First-principles data

We ran SCAN0 on Cu6S4SeTe3V2 (space group Cm, #8) and found that its computed E_gap is 2.1 eV.
When ZnMn4S8 (space group F-43m) is calculated with r2SCAN, the slope of ln(magnetic moment) vs. ln(volume) is 0.62 and the K is 63.8 GPa.
We ran r2SCAN with HSE06 band edges on a native oxygen interstitial in Cd2HgO3 (space group R-3m, #166) and found that its no. of unpaired electrons for defect charge +1 is 1 and its no. of unpaired electrons for defect charge 0 is 0.00.
We ran r2SCAN on Ti2Rh3Ga (space group P-3m1) and found that its reflectance (λ = 450 nm) is 47 %, its reflectance (λ = 550 nm) is 47 %, its reflectance (λ = 633 nm) is 45 % and its reflectance (λ = 650 nm) is 45 %.
We ran PBEsol on PdPtSi2 (space group Pmc21) and found that its lowest optical phonon frequency at Γ (imaginary shown as negative) is 54.39 cm⁻¹, its λ is 0.375 and its electron mean free path (EMFP) at room temperature is 8.547 nm.
We ran r2SCAN on Pd5AgAs2 (space group Immm) and found that its n(Pd 4d) per atom summed over filled states is 9.2, its band center ε_4d − EF of occupied Pd states is -3.03 eV, its n(Ag 4d) per atom summed over filled states is 9.9, its band center ε_4d − EF of occupied Ag states is -4.13 eV, its n(As 4s) per atom summed over filled states is 1.6 and its band center ε_4s − EF of occupied As states is -11.99 eV.
We ran r2SCAN on an Y contact to SiGe(110) and found that its interface energy per unit area is -2.41 J m-2.
When AgSSeY (space group Cmm2, #35) is calculated with PBEsol, the lowest optical phonon frequency at Γ (imaginary shown as negative) is 42.25 cm⁻¹.
When Al3Mg2Pd4 (space group C2/m, #12) is calculated with r2SCAN, the unscreened plasma energy of the conduction electrons is 6.21 eV, the minimum Drude plasma frequency over polarization directions is 5.70 eV, the lowest plasmon energy ħω_pl is 15.17 eV, the Q_LSP (−ε′/ε″) at 633 nm is 1.3, the percentage of solar radiation absorbed by an opaque slab is 30 % and the light transmittance τv of a 10 nm layer is 46 %.
We ran r2SCAN+U on KFe2(HSeO3)(SeO3)3 (space group P2) and found that its hydrogen electric field gradient (Vzz) is 2.33 ×10²¹ V/m², its hydrogen electric field gradient (EFG) asymmetry parameter is 0.17, its H NQCC (absolute value) is 0.161 MHz and its highest-frequency H NQR line is 0.128 MHz.
When INiO6Rh (space group P-31c, #163) is calculated with r2SCAN, the net magnetic moment μ is 0.0 μB/atom.
We ran BEEF-vdW on MoSe4Zr (space group P-6m2, #187) (constrained to the TiMoSe4 lattice) and found that its mean density of states in a window of roughly ±0.2 eV centred on EF is 0.187 states/eV per atom.
We ran HSE06 on WSi2 (space group P6422) (on the lattice of MnSi2) and found that its lowest optical phonon frequency at Γ (imaginary shown as negative) is 180.2 cm⁻¹.
When FeNiSb2Ti2 (space group R3m, #160) is calculated with r2SCAN (remark: without LO-TO splitting), the ω_max(Γ) is 295 cm⁻¹.
We ran r2SCAN on O5SbV (space group C2/c, #15) and found that its hole effective mass at 5° from the c axis is 2.6 m0, its hole effective mass along b is 7.3 m0 and its hole effective mass at 5° from the a* axis is 8.4 m0.
We ran r2SCAN on Cr2Ta2O11 (space group R-3m) and found that its electronic dielectric constant is 4.54, its min. optical phonon freq. (Γ point) is -26 cm⁻¹ and its top of the phonon spectrum at Γ with the LO–TO correction applied is 1102 cm⁻¹.
When AgKPaSe3 (space group Cmcm, #63) is calculated with r2SCAN+rVV10, the energy above the convex hull is 0.0 meV/atom, the cohesive energy per atom is 4.50 eV per atom, the calculated density is 6.17 g/cm3 and the energy of formation including the spin-orbit interaction is -1.315 eV per atom.
We ran full matrix elements in PBEsol, on HSE06's bands on BeTe2Zn (space group I-42d, #122) (carriers: electrons) and found that its mobility of electrons from a full-matrix-element calculation is 190 cm2/V·s.
When a tin-for-indium substitution in Ag2BInS4 (space group I-4, #82) is calculated with r2SCAN with HSE06 band edges (remark: further charges may be stable), the zero-phonon line energy E_ZPL for capture of a hole by the defect with charge -1 is 1.45 eV, the relaxation energy E_rel (hole capture, initial charge -1) is 0.77 eV, the ⟨ħω⟩ (h⁺ capture, initial q = -1) is 16 meV, the lower bound on the HR factor for hole capture at charge -1 is 47.1, the classical activation barrier to radiationless hole capture at a centre of charge -1 is 0.15 eV and the peak photon energy emitted if hole capture by the -1 charge state is radiative is 0.69 eV.
We ran PBEsol on CaHf2O7Zr (space group C2, #5) (under biaxial strain of +1% in the (001) plane) and found that its lowest optical phonon frequency at Γ (imaginary shown as negative) is 51.59 cm⁻¹.
When C16H2Br2F10N4 (space group P-1) (at 4 GPa) is calculated with vdW-DF2, the orientationally averaged effective hole mass (harmonic average) is 2.466 m0.
When RbCuMnTe2 (space group I-4m2) is calculated with r2SCAN+rVV10, the highest phonon frequency ω_max is 215 cm⁻¹, the ωLO,max at Γ is 215 cm⁻¹, the mean vibrational frequency is 104 cm⁻¹, the θD (from mean phonon frequency) is 200 K, the width of the largest phonon bandgap is 52 cm⁻¹ and the zero-point energy (ZPE) is 19.4 meV/atom.
We ran r2SCAN on ErNiIn (space group P-62m) and found that its plasma energy is 3.75 eV, its Fermi-surface rms average of vF is 3.47 ×10⁵ m/s, its ρ·λ is 14.5 ×10⁻¹⁶ Ω m², its ħω_p,min is 3.00 eV, its largest principal plasma frequency is 4.92 eV and its ρ × λ (best axis) is 8.86 ×10⁻¹⁶ Ω m².
We ran HSE06+SOC on hole-type charge carriers in Ba3Mg2O14Si4Sr (space group Cm, #8) (remark: The holes are so heavy that they may hop rather than move in bands, which the calculation assumes) and found that its 600 K Seebeck coefficient when doped to 1e+18 carriers per cubic centimeter is 818 μV K⁻¹, its 600 K Seebeck coefficient when doped to 1e+19 carriers per cubic centimeter is 620 μV K⁻¹, its 600 K Seebeck coefficient when doped to 1e+20 carriers per cubic centimeter is 421 μV K⁻¹ and its 600 K Seebeck coefficient when doped to 1e+21 carriers per cubic centimeter is 224 μV K⁻¹.
When zinc-blende indium nitride (under biaxial strain of -0.8% in the (001) plane) is calculated with r2SCAN, the E(ε) − E(0) is 0.937 meV/atom and the direction-averaged in-plane stress σip (positive for tension) is -1.121 GPa.
When spinel Ni3O4 is calculated with r2SCAN+U, the oxygen electric field gradient (Vzz) is 2.88 ×10²¹ V/m², the oxygen electric field gradient (EFG) asymmetry parameter is 0.00, the O NQCC (absolute value) is 1.78 MHz and the highest-frequency O NQR line is 0.535 MHz.
When NbAl3 (I4/mmm) is measured, a = 3.842, c = 8.604 Å (D0_22, polycrystal, about 0.6 at.% Ni dissolved, X-ray diffraction). When NbAl3 (DO22, I4/mmm) is measured, the density is 4.5 g/cm³ (approximate). We ran r2SCAN on D022 NbAl3 (space group I4/mmm) and found that its calculated density is 4.593 g/cm3, its average nearest-neighbour interatomic distance is 2.708 angstrom, its a is 3.830 angstrom, its lattice constant c is 8.568 angstrom and its minimum distance from Al to any other atom is 2.708 angstrom.
We ran r2SCAN on a dilute Hf solute in L12 ScAl3 (space group Pm-3m) (remark: it replaces Sc; with a chemical potential of -1.92 eV for the replaced atom) and found that its heat of solution ΔH_sol from the pure element is -1.76 eV.
We ran r2SCAN on Ca4Ga2Zn (space group R-3m, #166) and found that its bandwidth of hyperbolic dispersion is 0.00 eV and its mean interband ε″ (800–2500 nm) is 32.
We ran r2SCAN+rVV10 on ordered NbSe1.5S0.5 (space group P3m1, #156) and found that its L* value is 65, its a* coordinate in CIELAB color space is -1, its CIE 1976 b* coordinate is -7 and its metric chroma C*ab is 7.
When Nb2O8SrTh (space group I-4, #82) is calculated with r2SCAN shifted to the HSE06 gap, the threshold energy for direct absorption of 1 per micrometer is 5.74 eV, the computed excess of the optical onset over the energy gap is 0.13 eV, the threshold energy for direct absorption of 10 per micrometer is 5.84 eV, the α_direct at λ = 589 nm is 0.00 per μm and the ideal solar cell efficiency η (thickness L = 0.5 μm, direct absorption) is 0.0 %.
When Pd2CuAu2 (space group C2/m) is calculated with r2SCAN, the elastic constant C44 is 66.9 GPa, the elastic constant C55 is 40.7 GPa, the elastic constant C66 is 45.5 GPa, the elastic constant C15 is 26.2 GPa, the elastic constant C25 is 5.9 GPa and the elastic constant C35 is -32.9 GPa.